First-principles data

Q: What does r2SCAN meta-GGA give for CaTi₂Te₅ (calcium titanium telluride) (Cm, monoclinic)?
A: The energy of formation is -1.05 eV/atom.

Task: estimate the r2SCAN+rVV10 result for C₂₀H₈N₂S₄ (P2₁, monoclinic).
Answer: energy of formation 0.10 eV/atom

Task: estimate the r2SCAN meta-GGA result for intermetallic Ni₂Pt₃Cu₄ (C2/m, monoclinic).
Answer: energy of formation -0.10 eV/atom

In experiments on Sc2O3 (Ia-3), the formation enthalpy is -1908 kJ/mol.
Q: What does r2SCAN meta-GGA give for Sc₂O₃ (scandia) (R3̄m, rhombohedral)?
A: The energy of formation is -3.65 eV/atom.

Q: What does r2SCAN+U+rVV10 give for LiAgMnI₄ (lithium silver manganese iodide) (I4̄, tetragonal)?
A: The energy of formation is -0.80 eV/atom.

Q: What does r2SCAN+rVV10 give for BiSb2Te4 (R-3m)?
A: The energy of formation is -0.10 eV/atom.

Task: estimate the r2SCAN meta-GGA result for intermetallic Ta₄W₂Mo₃ (P3̄m1, trigonal).
Answer: energy of formation -0.15 eV/atom

Q: What does r2SCAN meta-GGA give for HfGeO₄ (hafnium germanate) (I4₁/a, tetragonal)?
A: The energy of formation is -2.83 eV/atom.

Q: What does r2SCAN meta-GGA give for intermetallic Ti₃VAl₂ (P3̄m1, trigonal)?
A: The energy of formation is -0.34 eV/atom.

Q: What does HSE06 hybrid DFT give for Al₃BNP₃ (Cm, monoclinic)?
A: The energy of formation is -0.48 eV/atom.

Task: estimate the RPA@r2SCAN result for NaGaGeO4 (I-4).
Answer: energy of formation -2.04 eV/atom

Task: estimate the r2SCAN meta-GGA result for La₂Co₄InGe₃ (lanthanum cobalt indium germanide) (P4̄m2, tetragonal).
Answer: energy of formation -0.37 eV/atom